Compound & Symmetry & Functional & Remark & Result \\
\hline
BaCu3Te3 & P63/m & DFT-r2SCAN & - & cell volume V (14 atoms) 338.4 Å³ \\
Ba$_6$Mg$_{19}$In$_4$ & F$\bar{4}$3m & BEEF-vdW & - & unit cell volume (116 atoms) 3489 Å³ \\
Cd2MgSSeTe & Cm, no. 8 & vdW-DF2 & - & conventional cell volume (Z = 2) 378.6 Å³ \\
Sn2SSe & P-4m2 & GAM & doubtful: it relaxed to a cell whose proportions differ from the given one's by over 8% & cell volume 134.0 Å³; number of formula units Z 1 \\
NbRu$_2$Al & P4/mmm & DFT-r2SCAN & - & volume of the conventional unit cell (Z = 1) 58.54 Å³ \\
Hf$_2$Pd$_2$Au & Cmcm & DFT-r2SCAN & - & unit cell volume 357.6 Å³; number of formula units Z 4 \\
GaAlSe$_3$ & R32 & WC & - & unit cell volume (hexagonal axes, Z = 6) 627.8 Å³ \\
LiTaO$_3$ & P4/mbm & DFT (LDA) & - & volume of the conventional unit cell 109.7 Å³; number of formula units Z 2 \\
Nb$_2$CoZn & P4/mmm & DFT-HSE06 & - & volume of the unit cell 59.53 Å³; number of atoms in the cell 4 \\
La$_3$In$_2$Si & P$\bar{3}$m1 & DFT-PBEsol & - & conventional cell volume (6 atoms) 165.2 Å³; volume per atom 27.53 Å³ \\
Ba4Ti2O7 & C2/m & DFT-r2SCAN & - & cell volume 430.8 Å³; number of formula units Z 2 \\
ordered HgS$_{0.25}$Te$_{0.75}$ & P3m1 & DFT (LDA) & - & unit cell volume (8 atoms) 252.4 Å³ \\